{"compound": "Sn2Se", "space_group": "P63/mmc", "method": "optB88-vdW", "cell volume (6 atoms) [Å³]": 173.8, "volume per atom [Å³]": 28.96}
{"compound": "BaPdSe2O6", "space_group": "C2/c", "method": "MACE-MPA-0 (machine-learned potential)", "cell volume (Z = 4) [Å³]": 713.4}
{"compound": "CaZn2PI3", "space_group": "No. 6", "method": "optB86b-vdW", "cell volume (Z = 1) [Å³]": 224.6}
{"compound": "Cs2Bi(CO3)2", "space_group": "No. 12", "method": "DFT (r2SCAN)", "cell volume [Å³]": 425.9, "number of atoms in the cell": 22}
{"compound": "In3GaP4", "space_group": "R3m", "method": "GFN1-xTB (tight binding)", "cell volume (hexagonal axes) [Å³]": 607.6, "number of formula units Z": 3}
{"compound": "B2 HfRu", "space_group": "No. 221", "method": "DFT (r2SCAN)", "cell volume [Å³]": 33.62, "number of atoms in the cell": 2}
{"compound": "MnPdCoNi5", "space_group": "No. 25", "method": "MACE-MPA-0 (machine-learned potential)", "cell volume (8 atoms) [Å³]": 94.44}
{"compound": "BAl2AsSb2", "space_group": "No. 8", "method": "MACE-MPA-0 (machine-learned potential)", "cell volume (12 atoms) [Å³]": 281.7}